Calculated properties

Task: estimate the r2SCAN result for Zr2EuLaO7 (Imma).
Answer: valence band edge splitting ΔE_v between spin channels 0.37 eV and energy separation between the spin-up and spin-down conduction band minima 3.32 eV

Q: What does PBEsol give for KScO2 (P63/mmc) (remark: without LO-TO splitting)?
A: The maximum zone-center phonon frequency (no LO-TO splitting) is 596 1/cm.

Q: What does r2SCAN give for In2Ni3Sr (P6/mmm)?
A: The bulk modulus B_0 is 92 GPa.

Q: What does r²SCAN+rVV10 give for Mo2WSe2S4 (P3m1)?
A: The nearest-neighbour Mo–S distance is 2.41 angstrom, the nearest-neighbour W–S distance is 2.42 angstrom and the nearest-neighbour Mo–Se distance is 2.51 angstrom.

Task: estimate the r²SCAN+rVV10 result for LaTeCl (Pnma).
Answer: average volume per atom 28.2 Å³/atom

Q: What does r²SCAN+rVV10 give for Al3Sc(111) bonded to B-ended HfB2(0001)?
A: The interfacial cleavage energy is 3.73 J/m2, the W_adh (upper limit 2 × metal surface energy) is 3.00 J/m2, the equilibrium contact angle is 0 degrees and the interface spacing is 1.93 angstrom.

Task: estimate the r2SCAN result for AgRu (R-3m).
Answer: DOS within ~0.2 eV of E_F 1.304 states/eV per atom and mean carrier speed at the Fermi energy 3.744 10⁵ m/s

Task: estimate the HSE06 result for In4Se3S2 (C2/m).
Answer: ΔE_f -0.55 eV/atom

Task: estimate the r²SCAN+rVV10 result for C16H26Cl2N4O4Pt (P-1).
Answer: mean atoms-in-molecules (AIM) charge on N -0.57 e, mean atoms-in-molecules (AIM) charge on H 0.07 e, mean atoms-in-molecules (AIM) charge on Pt 1.28 e, mean atoms-in-molecules (AIM) charge on C 0.16 e, mean atoms-in-molecules (AIM) charge on O -0.65 e and mean atoms-in-molecules (AIM) charge on Cl -0.44 e

Q: What does r2SCAN give for Fe2NiP (I-4)?
A: The plasma frequency ω_p is 2.16 eV, the √⟨v_F²⟩ is 1.86 ×10⁵ m/s, the product of resistivity and mean free path is 25.5 ×10⁻¹⁶ Ω m², the smallest principal plasma frequency is 1.82 eV, the Drude plasma energy (maximum over directions) is 2.72 eV and the resistivity × MFP along the best axis is 18.8 ×10⁻¹⁶ Ω m².

Q: What does r²SCAN + SOC give for Sc4Co3Pd (P4/mmm)?
A: The m_orb(Pd) for M ∥ c is 0.013 μ_B and the m_orb(Pd) for M ∥ a is 0.014 μ_B.

Q: What does r²SCAN+rVV10 give for GaTlBr4 (P2_1/c)?
A: The CBM effective mass is 1.50 m_0.